Calculated properties

CHGNet 0.3.0+D3(BJ) (machine-learned potential) gives 3R-MoSe2 in R3m (-3% uniaxial strain along [11-20]) a lowest ω_opt(Γ) (< 0 if imaginary) of 116.4 1/cm.